DFT-r2SCAN run on MgCdSi2P4 (I-4) finished: volume of the conventional unit cell = 335.9 Å³, number of atoms in the cell = 16
DFT-PBEsol run on Al4Sb3P (P-43m) finished: volume of the conventional unit cell = 214.8 Å³, number of formula units Z = 1, volume per atom = 26.85 Å³
DFT-PBEsol run on W3Ta2NbPt6 (C2/m) finished: volume of the conventional unit cell = 371.0 Å³, number of atoms in the cell = 24, volume per atom = 15.46 Å³
MACE-MPA-0 (machine-learned potential) run on Y4Sn3Ge (Cm) finished: volume of the conventional unit cell (16 atoms) = 425.0 Å³, volume per atom = 26.56 Å³
PET-OMat-S (machine-learned potential) run on CaZnP (C2/m) finished: volume of the conventional unit cell (Z = 4) = 258.3 Å³
PET-OMat-S (machine-learned potential) run on Y3Sc7 (C2/m) finished: volume of the conventional unit cell = 537.1 Å³, number of formula units Z = 2
DFT-PBE run on Zr6Os7Si5 (P-62m) finished: volume of the conventional unit cell (18 atoms) = 295.0 Å³
DFT-HSE06 run on Cs4K2SbP (P-6m2) finished: volume of the conventional unit cell = 376.1 Å³, number of formula units Z = 1, volume per atom = 47.01 Å³
DFT-PBE run on L12 AuAg3 (Pm-3m) finished: volume of the conventional unit cell (Z = 1) = 71.23 Å³, volume per atom = 17.81 Å³
r²SCAN+D4 run on Si4H9Cl5 (P1) finished: volume of the conventional unit cell = 331.0 Å³, number of atoms in the cell = 18
DFT-r2SCAN run on Cs2NbBr2I4 (C2/m) finished: volume of the conventional unit cell (Z = 2) = 751.4 Å³
PET-OMAD-S (machine-learned potential) run on Sn3PbTe4 (Pm-3m) finished: volume of the conventional unit cell = 253.2 Å³, number of atoms in the cell = 8
DFT-r2SCAN run on CsPO2S (P21/c) finished: volume of the conventional unit cell = 1455 Å³, number of atoms in the cell = 60
DFT-PBEsol run on Ru7Mo3 (P-6m2) finished: volume of the conventional unit cell (10 atoms) = 139.2 Å³
rev-vdW-DF2 run on ScNbGa (P4/nmm) (remark: doubtful: the cell isn't fully relaxed) finished: volume of the conventional unit cell = 114.8 Å³, number of formula units Z = 2, volume per atom = 19.13 Å³
DFT-PBEsol run on Ba3SrSe3Te (Pmmm) finished: volume of the conventional unit cell = 284.7 Å³, number of formula units Z = 1
DFT-PBEsol run on In2GaAlSb4 (Cm) finished: volume of the conventional unit cell = 508.1 Å³, number of formula units Z = 2
DFT-PBEsol run on MgCd2PClI2 (Pm) finished: volume of the conventional unit cell (Z = 1) = 227.5 Å³, volume per atom = 32.50 Å³
TM run on AuB (P4/nmm) finished: volume of the conventional unit cell (4 atoms) = 48.03 Å³, volume per atom = 12.01 Å³
MACE-MPA-0 (machine-learned potential) run on CeYCo6B4 (P6/mmm) finished: volume of the conventional unit cell (Z = 1) = 131.3 Å³
DFT-r2SCAN run on Fe2GeSe4 (Pmn21) finished: volume of the conventional unit cell = 341.5 Å³, number of atoms in the cell = 14
DFT-r2SCAN run on LaLuAl4 (F-43m) finished: volume of the conventional unit cell = 500.2 Å³, number of atoms in the cell = 24
DFT-r2SCAN run on Ca2Cu8SbAs3 (Amm2) finished: volume of the conventional unit cell = 453.2 Å³, number of atoms in the cell = 28
DFT-PBEsol run on MgZnSeTe (Pmm2) finished: volume of the conventional unit cell (4 atoms) = 109.2 Å³